Simulation summary

r2SCAN+U+rVV10 predicts that CsBiCo2Br8 (R-3) has a cell volume V (hexagonal axes, Z = 3) of 1162 Å³ and a volume per atom of 32.28 Å³. DFT (PBEsol) gives Zr3CN (R-3) a cell volume V (hexagonal axes, Z = 6) of 437.8 Å³. HSE06 hybrid DFT gives AlGa3TiO8 (Cm) a cell volume V (Z = 2) of 281.9 Å³ and a volume per atom of 10.84 Å³. MACE-MPA-0 (machine-learned potential) predicts that HfZr3O8 (P-42m) has a cell volume V of 139.9 Å³ and a number of formula units Z of 1. DFT (PBE) gives AuIn4 (I4/mmm) a cell volume V (Z = 2) of 251.4 Å³. SevenNet-0 (machine-learned potential) gives TaZrW2 (P2/m) a cell volume V of 72.56 Å³ and a number of atoms in the cell of 4. rSCAN predicts that NbW (Pm-3m) has a cell volume V (Z = 1) of 33.66 Å³. r2SCAN+rVV10 gives HfNiAs2 (R-3m) a cell volume V (hexagonal axes, 36 atoms) of 600.5 Å³. r2SCAN meta-GGA predicts that YNi2 (Cmcm) has a cell volume V of 191.0 Å³ and a number of formula units Z of 4. SevenNet-l3i5 (machine-learned potential) gives MnFe2Co (I4/mmm) a cell volume V (8 atoms) of 89.84 Å³. DFT (PBEsol) gives BaSrIrO4 (I4mm) a cell volume V (14 atoms) of 200.7 Å³. PET-OMAD-S (machine-learned potential) predicts that wurtzite AlSb (P63mc) has a cell volume V (Z = 2) of 116.5 Å³. DFT-LDA gives RuAgGaAl (F-43m) a cell volume V (Z = 4) of 226.0 Å³. r2SCAN+rVV10 gives LaRuSiO5 (Pbam) a cell volume V of 369.0 Å³, a number of formula units Z of 4 and a volume per atom of 11.53 Å³. r2SCAN meta-GGA gives Cr3Zn2C (P4_132) a cell volume V (Z = 4) of 289.4 Å³ and a volume per atom of 12.06 Å³. r2SCAN meta-GGA gives ordered Ba0.5Sr0.5TiO3 (I4mm) a cell volume V (20 atoms) of 249.2 Å³. DFT (PBE) predicts that W10O29 (P2/m) has a cell volume V of 1108 Å³ and a number of atoms in the cell of 78. SevenNet-0 (machine-learned potential) gives MgZn3Se4 (P3m1) a cell volume V of 195.7 Å³, a number of formula units Z of 1 and a volume per atom of 24.47 Å³. DFT (PBE) predicts that ScZrTiTaO8 (I-4) has a cell volume V (Z = 2) of 260.6 Å³. r2SCAN+rVV10 gives PtNi (R-3m) a cell volume V (hexagonal axes) of 79.35 Å³ and a number of formula units Z of 3. SevenNet-0+D3(BJ) (machine-learned potential) gives In2Sb2SeTe5 (R3m) a cell volume V (hexagonal axes) of 895.5 Å³ and a number of formula units Z of 3. r2SCAN meta-GGA predicts that Os4Si3Ge (R3) has a cell volume V (hexagonal axes) of 332.3 Å³ and a number of formula units Z of 3. r2SCAN meta-GGA gives LiClO4·H2O (C2/c) a cell volume V of 723.6 Å³ and a number of atoms in the cell of 72. r2SCAN meta-GGA predicts that Ba3CaTa2O9 (P-3m1) has a cell volume V of 220.7 Å³ and a number of formula units Z of 1. r2SCAN+SOC predicts that SrAg2Zn (R3m) has a cell volume V (hexagonal axes) of 292.3 Å³ and a number of formula units Z of 3. r2SCAN meta-GGA predicts that Na11Pt2Au7 (Cm) has a cell volume V (40 atoms) of 834.0 Å³. BEEF-vdW gives ordered Ti0.75Hf0.25Al2 (P3m1) a cell volume V (12 atoms) of 195.8 Å³ and a volume per atom of 16.32 Å³. r2SCAN meta-GGA predicts that BaNiRuAs2 (I-4m2) has a cell volume V (10 atoms) of 207.4 Å³. LAK predicts that IrNiAs (P4/nmm) has a cell volume V (Z = 2) of 82.29 Å³. PET-OMAD-S (machine-learned potential) predicts that Sr2HgAsSb (Cmc2_1) has a cell volume V of 601.9 Å³, a number of atoms in the cell of 20 and a volume per atom of 30.09 Å³. r2SCAN meta-GGA gives LiBaGaP2 (C2/m) a cell volume V of 443.8 Å³, a number of atoms in the cell of 20 and a volume per atom of 22.19 Å³. MACE-MPA-0 (machine-learned potential) gives Ga3AlP3As (Cm) a cell volume V of 344.3 Å³, a number of formula units Z of 2 and a volume per atom of 21.52 Å³.